formula  symmetry  functional  wavelength of the reflectance dip [nm]  reflectivity at the dip [%]
tetragonal YTiRuSi₂  I-4m2  r2SCAN meta-GGA  430  47
PrNiSb2  P4/nmm  r2SCAN meta-GGA  560  42
hexagonal Sc₃Ru₃As₂P  P-62m  r2SCAN meta-GGA  560  45
B1 TbTe  -  r2SCAN+rVV10  460  9
tetragonal Sc₃CuAu₂  P4/mmm  r2SCAN meta-GGA  500  25
tetragonal Mg₂Rh₂IrZn₅  P4/mbm  r2SCAN meta-GGA  600  41
double perovskite Ba₂DyReO₆  -  r2SCAN meta-GGA  690  2
tetragonal FePtAl₂  P4/mmm  r2SCAN meta-GGA  660  44